| Crystal | Theory | Result |
|---|---|---|
| NiAl(110) (Pm-3m) grown on In4Sn3O12(001) (P-1) | r2SCAN+rVV10 | closest atomic contact across the interface 1.81 Å; potential step due to the interface dipole -0.02 eV |
| Al(111) (Fm-3m) grown on KAuO2(011) (Pmmm), coincidence cell 2 | r2SCAN+rVV10 | closest atomic contact across the interface 1.71 Å; potential step due to the interface dipole 0.134 eV |
| CoSi2(111) (Fm-3m) grown on Ba5Nb4O15(0001) (P-3m1) | r2SCAN+rVV10 | closest atomic contact across the interface 3.29 Å; potential step due to the interface dipole 0.81 eV |
| R-3m Pt3Te4(0001) on P63mc AlN(0001)A, fit 2 | r2SCAN+rVV10 | closest atomic contact across the interface 2.04 Å; potential step due to the interface dipole -0.332 eV |
| Fm-3m NiSi2(110) on Fd-3m Ca2Nb2O7(110) | r2SCAN+rVV10 | closest atomic contact across the interface 1.70 Å; potential step due to the interface dipole 0.71 eV |
| Fm-3m BaTe(100) on P3121 GeO2(10-11) | r2SCAN+rVV10 | closest atomic contact across the interface 2.36 Å |
| Ti2C(111) (Fd-3m) grown on BaMg2As2(0001) (P-3m1) | r2SCAN+rVV10 | closest atomic contact across the interface 2.56 Å; potential step due to the interface dipole 1.87 eV |
| SiO2(100) (I-42d) grown on TmN(100) (Fm-3m), coincidence cell 2 | r2SCAN+rVV10 | closest atomic contact across the interface 1.71 Å |